{"compound": "AgAlP2S6", "space_group": "C2", "system": "electrons", "method": "HSE06 + SOC", "Seebeck coefficient α for a doping density of 1e+18/cm³ at 900 K [μV/K]": -569, "Seebeck coefficient α for a doping density of 1e+19/cm³ at 900 K [μV/K]": -374, "Seebeck coefficient α for a doping density of 1e+20/cm³ at 900 K [μV/K]": -205, "Seebeck coefficient α for a doping density of 1e+21/cm³ at 900 K [μV/K]": -126}
{"compound": "Ag5VS4F2", "space_group": "Amm2, No. 38", "system": "mobile holes (h⁺)", "method": "r2SCAN + SOC", "remark": "The undoped crystal's own electrons and holes change the coefficient by 10 μV/K or more up to 10¹⁹ per cm³ at 600 K and up to 10²⁰ at 900 K, and the second set's often at heavier doping and lower temperature too. Those values hang on the gap, and on giving electrons and holes the same relaxation time. r2SCAN usually makes a gap too narrow. HSE06 gives these bands a gap of 1.10 eV", "Seebeck coefficient α for a doping density of 1e+18/cm³ at 900 K [μV/K]": 30, "Seebeck coefficient α for a doping density of 1e+19/cm³ at 900 K [μV/K]": 107, "Seebeck coefficient α for a doping density of 1e+20/cm³ at 900 K [μV/K]": 323, "Seebeck coefficient α for a doping density of 1e+21/cm³ at 900 K [μV/K]": 175}
{"compound": "Ag2CuPO4", "space_group": "P1, No. 1", "system": "electrons as charge carriers", "method": "HSE06 + SOC", "Seebeck coefficient α for a doping density of 1e+18/cm³ at 900 K [μV/K]": -602, "Seebeck coefficient α for a doping density of 1e+19/cm³ at 900 K [μV/K]": -404, "Seebeck coefficient α for a doping density of 1e+20/cm³ at 900 K [μV/K]": -212, "Seebeck coefficient α for a doping density of 1e+21/cm³ at 900 K [μV/K]": -65}
{"compound": "Sr3MoO6", "space_group": "P2_1/c, No. 14", "system": "mobile holes (h⁺)", "method": "HSE06 + SOC", "remark": "The holes are so heavy that they may hop rather than move in bands, which the calculation assumes", "Seebeck coefficient α for a doping density of 1e+18/cm³ at 900 K [μV/K]": 841, "Seebeck coefficient α for a doping density of 1e+19/cm³ at 900 K [μV/K]": 643, "Seebeck coefficient α for a doping density of 1e+20/cm³ at 900 K [μV/K]": 444, "Seebeck coefficient α for a doping density of 1e+21/cm³ at 900 K [μV/K]": 245}
{"compound": "Ag3TaTe4", "space_group": "P-43m, No. 215", "system": "mobile holes (h⁺)", "method": "HSE06 + SOC", "Seebeck coefficient α for a doping density of 1e+18/cm³ at 900 K [μV/K]": 642, "Seebeck coefficient α for a doping density of 1e+19/cm³ at 900 K [μV/K]": 445, "Seebeck coefficient α for a doping density of 1e+20/cm³ at 900 K [μV/K]": 255, "Seebeck coefficient α for a doping density of 1e+21/cm³ at 900 K [μV/K]": 100}
{"compound": "ZnAl2GeN4", "space_group": "I-42m", "system": "holes", "method": "HSE06 + SOC", "Seebeck coefficient α for a doping density of 1e+18/cm³ at 900 K [μV/K]": 838, "Seebeck coefficient α for a doping density of 1e+19/cm³ at 900 K [μV/K]": 640, "Seebeck coefficient α for a doping density of 1e+20/cm³ at 900 K [μV/K]": 442, "Seebeck coefficient α for a doping density of 1e+21/cm³ at 900 K [μV/K]": 252}
{"compound": "rhombohedral Ca3SiO5", "system": "electrons as charge carriers", "method": "r2SCAN + SOC", "Seebeck coefficient α for a doping density of 1e+18/cm³ at 900 K [μV/K]": -555, "Seebeck coefficient α for a doping density of 1e+19/cm³ at 900 K [μV/K]": -358, "Seebeck coefficient α for a doping density of 1e+20/cm³ at 900 K [μV/K]": -173}
{"compound": "BiSc(BO3)2", "space_group": "R-3, No. 148", "system": "mobile holes (h⁺)", "method": "HSE06 + SOC", "Seebeck coefficient α for a doping density of 1e+18/cm³ at 900 K [μV/K]": 826, "Seebeck coefficient α for a doping density of 1e+19/cm³ at 900 K [μV/K]": 628, "Seebeck coefficient α for a doping density of 1e+20/cm³ at 900 K [μV/K]": 430, "Seebeck coefficient α for a doping density of 1e+21/cm³ at 900 K [μV/K]": 231}
{"compound": "Ba2CaSeO6", "space_group": "Fm-3m, No. 225", "system": "mobile holes (h⁺)", "method": "r2SCAN + SOC", "Seebeck coefficient α for a doping density of 1e+18/cm³ at 900 K [μV/K]": 864, "Seebeck coefficient α for a doping density of 1e+19/cm³ at 900 K [μV/K]": 665, "Seebeck coefficient α for a doping density of 1e+20/cm³ at 900 K [μV/K]": 467, "Seebeck coefficient α for a doping density of 1e+21/cm³ at 900 K [μV/K]": 268}
{"compound": "NaAlSi", "space_group": "P4/nmm, No. 129", "system": "mobile holes (h⁺)", "method": "r2SCAN + SOC", "remark": "The undoped crystal's own electrons and holes change the coefficient by 10 μV/K or more up to 10²¹ per cm³ at 300 K, up to 10²¹ at 600 K and up to 10²¹ at 900 K, and the second set's often at heavier doping and lower temperature too. Those values hang on the overlap, and on giving electrons and holes the same relaxation time. r2SCAN can close a real gap. HSE06 gives these bands no gap", "Seebeck coefficient α for a doping density of 1e+18/cm³ at 900 K [μV/K]": 55, "Seebeck coefficient α for a doping density of 1e+19/cm³ at 900 K [μV/K]": 55, "Seebeck coefficient α for a doping density of 1e+20/cm³ at 900 K [μV/K]": 61, "Seebeck coefficient α for a doping density of 1e+21/cm³ at 900 K [μV/K]": 65}
{"compound": "Sr3SeS2", "space_group": "P-3m1, No. 164", "system": "electrons as charge carriers", "method": "HSE06 + SOC", "Seebeck coefficient α for a doping density of 1e+18/cm³ at 900 K [μV/K]": -635, "Seebeck coefficient α for a doping density of 1e+19/cm³ at 900 K [μV/K]": -437, "Seebeck coefficient α for a doping density of 1e+20/cm³ at 900 K [μV/K]": -244, "Seebeck coefficient α for a doping density of 1e+21/cm³ at 900 K [μV/K]": -85}
{"compound": "C9H6O7Sr", "space_group": "P-1", "system": "holes", "method": "HSE06 + SOC", "Seebeck coefficient α for a doping density of 1e+18/cm³ at 900 K [μV/K]": 768, "Seebeck coefficient α for a doping density of 1e+19/cm³ at 900 K [μV/K]": 569, "Seebeck coefficient α for a doping density of 1e+20/cm³ at 900 K [μV/K]": 370, "Seebeck coefficient α for a doping density of 1e+21/cm³ at 900 K [μV/K]": 168}